Computed values

Compound	Space group	System	Functional	Result	lab value
O	P41212	at 2 GPa	rVV10	c lattice constant 8.455 Å; crystallographic density D<sub>x</sub> 1.854 g cm⁻³	O2 (solid) at ambient pressure: density 1.512 g/cm³ (30 K)
RbAgBr<sub>3</sub> (rubidium silver bromide)	I4/m	+1% strain applied along the [100] axis	PBEsol	c lattice constant 10.62 Å; crystallographic density D<sub>x</sub> 4.795 g cm⁻³; mean nearest-neighbour distance 2.811 Å; shortest Rb–X distance (X in the first shell) 3.703 Å; longest Rb–neighbour distance in the first coordination sphere 3.812 Å; mean lateral strain ε<sub>lat</sub> -0.397 %	-
KLaSn<sub>2</sub>O<sub>6</sub> (potassium lanthanum tin oxide)	P4/mmm	+2.4% strain applied along the [100] axis	r2SCAN	c lattice constant 8.121 Å; crystallographic density D<sub>x</sub> 6.239 g cm⁻³; mean nearest-neighbour distance 2.191 Å; shortest O–X distance (X in the first shell) 2.001 Å; longest O–neighbour distance in the first coordination sphere 2.095 Å; mean lateral strain ε<sub>lat</sub> -0.503 %	-
YGaN<sub>2</sub> (yttrium gallium nitride)	P-4m2	+1% strain applied along the [100] axis	r2SCAN	c lattice constant 4.818 Å; crystallographic density D<sub>x</sub> 5.272 g cm⁻³; mean nearest-neighbour distance 2.075 Å; shortest Ga–X distance (X in the first shell) 2.021 Å; longest Ga–neighbour distance in the first coordination sphere 2.031 Å; mean lateral strain ε<sub>lat</sub> -0.339 %	-
GdCuSi (gadolinium copper silicide)	P6<sub>3</sub>/mmc	-1.5% (10-10) biaxial strain	PBEsol	c lattice constant 7.430 Å; crystallographic density D<sub>x</sub> 7.634 g cm⁻³; mean nearest-neighbour distance 2.571 Å; shortest Cu–X distance (X in the first shell) 2.359 Å; longest Cu–neighbour distance in the first coordination sphere 2.388 Å; lattice strain Δd/d<sub>0</sub> of the (10-10) planes 0.923 %	-
rhombohedral TaBiBa<sub>2</sub>O<sub>6</sub>	-	+2% (10-10) biaxial strain	r2SCAN	c lattice constant 15.01 Å; crystallographic density D<sub>x</sub> 7.886 g cm⁻³; mean nearest-neighbour distance 2.183 Å; shortest O–X distance (X in the first shell) 1.994 Å; longest O–neighbour distance in the first coordination sphere 2.008 Å; lattice strain Δd/d<sub>0</sub> of the (10-10) planes -2.425 %	-
Ca-Zn-Ga compound Ca<sub>3</sub>Zn<sub>2</sub>Ga	P-3m1	+1% (10-10) biaxial strain	r2SCAN	c lattice constant 12.81 Å; crystallographic density D<sub>x</sub> 3.588 g cm⁻³; mean nearest-neighbour distance 3.151 Å; shortest Ca–X distance (X in the first shell) 3.147 Å; longest Ca–neighbour distance in the first coordination sphere 3.250 Å; lattice strain Δd/d<sub>0</sub> of the (10-10) planes -0.549 %	-